{"compound": "yttrium palladium selenide Y7Pd2Se2", "space_group": "Imm2, No. 44", "method": "r²SCAN", "unit cell volume [Å³]": 567.4, "number of formula units Z": 2}
{"compound": "PrNi", "space_group": "Cmcm", "method": "revPBE+D3", "unit cell volume (8 atoms) [Å³]": 171.0, "volume per atom [Å³]": 21.37}